Calculations on Zr4AuGe (No. 124) with r²SCAN yield a Zr-4d N(EF) per eV per Zr atom of 1.14, an Au-5d N(EF) per eV per Au atom of 0.17, a Ge-4s N(EF) per eV per Ge atom of 0.029 and a Ge-4p N(EF) per eV per Ge atom of 0.14.
With r²SCAN, we obtain for a WB/O-terminated diamond(100) Schottky junction an interfacial energy γ of -1.20 J/m2.
With GGA-PBEsol, we obtain for BaVF6(11-20) (No. 166) (7.4 Å film) a γ_surf of 0.16 J/m2.
Calculations on a nanosheet of Hf2SnS6 (No. 162) (2 layers) with rVV10 yield a direction-averaged hole mass mh (harmonic mean) of 0.288 m0.
With r2SCAN+rVV10 with HSE06 band edges, we obtain for Sb vacancy in CaZn2Sb2 (P-3m1) (in the growth that favours it most) (remark: further charges may be stable) a defect formation energy at mid-gap of 1.97 eV.
With r²SCAN, we obtain for ordered Sr0.75Ca0.25O (No. 221) a one-dimensional rms displacement of Sr atoms at 0 K of 0.038 Å, a one-dimensional rms displacement of Ca atoms at 0 K of 0.053 Å and a one-dimensional rms displacement of O atoms at 0 K of 0.064 Å.
Calculations on MoFe6Al5 (Immm) with r²SCAN yield a Mo-4d N(EF) per eV per Mo atom of 0.40, a Fe-3d N(EF) per eV per Fe atom of 0.83 and an Al-3p N(EF) per eV per Al atom of 0.15.
With r2SCAN+rVV10 shifted to the HSE06 gap, we obtain for NaPbScCl6 (No. 163) an E_onset (direct absorption, α = 1/μm) of 5.02 eV, a theoretical energy difference ΔE (absorption onset minus band gap) of 0.04 eV, an E_onset (direct absorption, α = 10/μm) of 5.03 eV, a direct optical absorption coefficient α at λ = 589 nm of 0.00 per μm and an ideal solar cell efficiency η (thickness L = 0.5 μm, direct absorption) of 0.0 %.
Calculations on Y2RhAgAl4 (No. 38) with GGA-PBEsol yield a lowest optical-branch frequency at the BZ center (negative for an imaginary mode) of 104.0 cm⁻¹, an electron-phonon mass enhancement parameter λ of 0.348 and an electron mean free path λ (300 K) of 5.945 nm.
With SevenNet-l3i5 (machine-learned potential), we obtain for Sn3CuAg2 (No. 167) a second-order elastic constant C11 of 71.90 GPa, a second-order elastic constant C12 of 74.06 GPa, a second-order elastic constant C13 of 52.76 GPa, a second-order elastic constant C33 of 106.0 GPa and a second-order elastic constant C44 of 23.04 GPa.
Calculations on IrPtB (No. 43) with r²SCAN yield an enthalpy of formation of -0.25 eV atom⁻¹.
Calculations on Sc6MgAl5 (No. 65) with r²SCAN yield an EFG Vzz (Mg) of -0.09 ×10²¹ V/m², a (Vxx − Vyy)/Vzz at the Mg site of 0.38, an unsigned quadrupole coupling constant (QCC) of Mg of 0.442 MHz and a highest nuclear quadrupole resonance frequency of magnesium of 0.129 MHz.